Within DFT (r2SCAN), LiAc₂IrO₆ (R3̄) is found to have an energy above the ground-state hull of 0.0 meV atom⁻¹, an atomization energy per atom of 5.87 eV atom⁻¹, a crystallographic density Dx of 9.80 g cm⁻³ and an energy of formation including the spin-orbit interaction of -2.591 eV atom⁻¹. K2WF6 (P42/mnm) was studied in r2SCAN+U, where its energy above the ground-state hull equals 10 meV atom⁻¹ and its crystallographic density Dx equals 3.67 g cm⁻³. RbBiCr₄O₁₄ (P2₁/c) was studied in DFT (r2SCAN), where its energy above the ground-state hull equals 1 meV atom⁻¹, its atomization energy per atom equals 4.63 eV atom⁻¹, its crystallographic density Dx equals 3.84 g cm⁻³ and its energy of formation including the spin-orbit interaction equals -1.758 eV atom⁻¹. CsTlZnF6 (Imma) was studied in DFT (r2SCAN), where its energy above the ground-state hull equals 4 meV atom⁻¹, its atomization energy per atom equals 3.52 eV atom⁻¹, its crystallographic density Dx equals 5.31 g cm⁻³ and its energy of formation including the spin-orbit interaction equals -2.451 eV atom⁻¹. Li₅GaS₄ (P2₁/m) was studied in DFT (r2SCAN), where its energy above the ground-state hull equals 15 meV atom⁻¹, its atomization energy per atom equals 3.62 eV atom⁻¹ and its crystallographic density Dx equals 2.30 g cm⁻³. Within r2SCAN+U, BaV₂F₇ (P2₁/c) is found to have an energy above the ground-state hull of 0.0 meV atom⁻¹ and a crystallographic density Dx of 4.53 g cm⁻³. Within r2SCAN+rVV10, C₁₇H₁₁MnN₅S₂ (C2/c) is found to have an energy above the ground-state hull of 212 meV atom⁻¹, an atomization energy per atom of 5.30 eV atom⁻¹ and a crystallographic density Dx of 1.61 g cm⁻³. Within r2SCAN+rVV10, PSe₃Cl (P2₁) is found to have an energy above the ground-state hull of 29 meV atom⁻¹, an atomization energy per atom of 2.82 eV atom⁻¹ and a crystallographic density Dx of 3.43 g cm⁻³. Within r2SCAN+U, Mn₂OF₃ (Imma) is found to have an energy above the ground-state hull of 31 meV atom⁻¹ and a crystallographic density Dx of 4.24 g cm⁻³. Within r2SCAN+rVV10, BaHgGeS₄ (Ama2) is found to have an energy above the ground-state hull of 0.0 meV atom⁻¹, an atomization energy per atom of 3.81 eV atom⁻¹, a crystallographic density Dx of 4.83 g cm⁻³ and an energy of formation including the spin-orbit interaction of -1.046 eV atom⁻¹. Within DFT (r2SCAN), LaCeO₂Te (I4mm) is found to have an energy above the ground-state hull of 1 meV atom⁻¹, an atomization energy per atom of 6.43 eV atom⁻¹, a crystallographic density Dx of 6.61 g cm⁻³ and an energy of formation including the spin-orbit interaction of -3.253 eV atom⁻¹. Within DFT (r2SCAN), BaScPuO₆ (P3̄1c) is found to have an energy above the ground-state hull of 58 meV atom⁻¹, an atomization energy per atom of 5.96 eV atom⁻¹, a crystallographic density Dx of 5.80 g cm⁻³ and an energy of formation including the spin-orbit interaction of -3.105 eV atom⁻¹. GaRhSe₃ (P2₁/m) was studied in r2SCAN+rVV10, where its energy above the ground-state hull equals 68 meV atom⁻¹, its atomization energy per atom equals 3.93 eV atom⁻¹ and its crystallographic density Dx equals 5.99 g cm⁻³. Within r2SCAN+U, LiSrFeF6 (P21/c) is found to have an energy above the ground-state hull of 0.0 meV atom⁻¹ and a crystallographic density Dx of 3.73 g cm⁻³. Within r2SCAN+rVV10, Rb₃NaTh₂S₆ (C2/m) is found to have an energy above the ground-state hull of 0.0 meV atom⁻¹, an atomization energy per atom of 4.85 eV atom⁻¹, a crystallographic density Dx of 4.44 g cm⁻³ and an energy of formation including the spin-orbit interaction of -1.955 eV atom⁻¹. SmCuO2 (R-3m) was studied in DFT (r2SCAN) (remark: 4f levels left out), where its energy above the ground-state hull equals 35 meV atom⁻¹ and its crystallographic density Dx equals 6.20 g cm⁻³. Within DFT (r2SCAN), Ag₂S₂O₇ (silver pyrosulfate) (P1̄) is found to have an energy above the ground-state hull of 0.0 meV atom⁻¹, an atomization energy per atom of 3.95 eV atom⁻¹ and a crystallographic density Dx of 4.56 g cm⁻³. Within r2SCAN+rVV10, C₂₂H₁₈Br₄O₄ (C2/m) is found to have an energy above the ground-state hull of 230 meV atom⁻¹, an atomization energy per atom of 4.93 eV atom⁻¹ and a crystallographic density Dx of 2.13 g cm⁻³. Within r2SCAN+rVV10, Ba₂MgUS₆ (P2₁/c) is found to have an energy above the ground-state hull of 0.0 meV atom⁻¹, an atomization energy per atom of 5.01 eV atom⁻¹, a crystallographic density Dx of 4.81 g cm⁻³ and an energy of formation including the spin-orbit interaction of -1.950 eV atom⁻¹. Ac₆ReO₁₂ (R3̄) was studied in DFT (r2SCAN), where its energy above the ground-state hull equals 41 meV atom⁻¹, its atomization energy per atom equals 6.57 eV atom⁻¹, its crystallographic density Dx equals 8.64 g cm⁻³ and its energy of formation including the spin-orbit interaction equals -3.263 eV atom⁻¹. Within r2SCAN+U, CsBa₂NpO₅ (Immm) is found to have an energy above the ground-state hull of 0.0 meV atom⁻¹ and a crystallographic density Dx of 6.62 g cm⁻³. Within r2SCAN+rVV10, C₁₃H₁₂Br₂N₂Zn (P1̄) is found to have an energy above the ground-state hull of 185 meV atom⁻¹, an atomization energy per atom of 4.87 eV atom⁻¹ and a crystallographic density Dx of 2.05 g cm⁻³. Ba₂Cu₂NiF₁₂ (P1̄) was studied in r2SCAN+U, where its energy above the ground-state hull equals 0.0 meV atom⁻¹ and its crystallographic density Dx equals 5.11 g cm⁻³. Within r2SCAN+U, SrCo(PO₄)₂ (C2/m) is found to have an energy above the ground-state hull of 88 meV atom⁻¹ and a crystallographic density Dx of 3.91 g cm⁻³. Within DFT (r2SCAN), AgAl(SO₄)₂ (C2/m) is found to have an energy above the ground-state hull of 5 meV atom⁻¹, an atomization energy per atom of 4.63 eV atom⁻¹ and a crystallographic density Dx of 3.75 g cm⁻³. Within DFT (r2SCAN), LiCuZrSe₃ (P2₁/m) is found to have an energy above the ground-state hull of 6 meV atom⁻¹, an atomization energy per atom of 4.33 eV atom⁻¹ and a crystallographic density Dx of 5.25 g cm⁻³. Within r2SCAN+rVV10, Cs₂NpI₅Br (I4mm) is found to have an energy above the ground-state hull of 4 meV atom⁻¹, an atomization energy per atom of 3.27 eV atom⁻¹, a crystallographic density Dx of 5.07 g cm⁻³ and an energy of formation including the spin-orbit interaction of -1.563 eV atom⁻¹. Within r2SCAN+rVV10, CaAuScTe₃ (P2₁/m) is found to have an energy above the ground-state hull of 40 meV atom⁻¹, an atomization energy per atom of 4.18 eV atom⁻¹, a crystallographic density Dx of 6.74 g cm⁻³ and an energy of formation including the spin-orbit interaction of -1.208 eV atom⁻¹. Within r2SCAN+rVV10, Cs2TcBrCl5 (I4mm) is found to have an energy above the ground-state hull of 2 meV atom⁻¹, an atomization energy per atom of 3.53 eV atom⁻¹ and a crystallographic density Dx of 3.83 g cm⁻³. Li₃IrO₄ (C2/m) was studied in DFT (r2SCAN), where its energy above the ground-state hull equals 0.0 meV atom⁻¹, its atomization energy per atom equals 4.56 eV atom⁻¹, its crystallographic density Dx equals 6.40 g cm⁻³ and its energy of formation including the spin-orbit interaction equals -1.667 eV atom⁻¹. Within r2SCAN+rVV10, KBr₂F₈ (C2/m) is found to have an energy above the ground-state hull of 56 meV atom⁻¹, an atomization energy per atom of 2.37 eV atom⁻¹ and a crystallographic density Dx of 3.10 g cm⁻³. C₁₁H₁₈O₄ (P1̄) was studied in r2SCAN+rVV10, where its energy above the ground-state hull equals 125 meV atom⁻¹, its atomization energy per atom equals 4.55 eV atom⁻¹ and its crystallographic density Dx equals 1.35 g cm⁻³.